Computed values

Calculations on Al2SSe2 (No. 109) with PET-OMat-S (machine-learned potential) yield a unit-cell volume (Z = 4) of 562.7 Å³.

With r2SCAN meta-GGA, we obtain for CaAg2TeS4 (Imma) a unit-cell volume of 681.9 Å³, a number of atoms in the cell of 32 and a volume per atom of 21.31 Å³.

Calculations on K2LuTlI6 (No. 146) with r2SCAN meta-GGA yield a unit-cell volume (hexagonal axes, 30 atoms) of 1401 Å³.

With GGA-PBEsol, we obtain for Fe2NF2Cl (Pmmm) (remark: not the ground state) a unit-cell volume (6 atoms) of 70.00 Å³ and a volume per atom of 11.67 Å³.